According to DFT (r2SCAN), trigonal PdIrSbO$_{6}$ in P$\bar{3}$1c, #163 has a Pd 4d projected DOS at the Fermi level (states/eV per Pd atom) of 0.22, an Ir 5d projected DOS at the Fermi level (states/eV per Ir atom) of 0.93, a Sb 5s projected DOS at the Fermi level (states/eV per Sb atom) of 0.027, a Sb 5p projected DOS at the Fermi level (states/eV per Sb atom) of 0.025 and an O 2p projected DOS at the Fermi level (states/eV per O atom) of 0.15.